DFT results

DFT (r2SCAN) run on Cu₂Sc₆O [P2₁/c], (010) surface plane finished: surface energy = 1.50 J/m2
DFT (r2SCAN) run on L1₁-ordered CuPt, (022̄1) surface plane finished: surface energy = 1.95 J/m2